Calculated properties

| Crystal | Space group | System | Theory | Density of states within about 0.4 eV of the Fermi energy [states/eV per atom] |
|---|---|---|---|---|
| V6PdSn | P3 | - | HSEsol | 0.793 |
| CoNiSi | Pnma | Mg substituting for Co, 1 in 8 | HSE | 0.384 |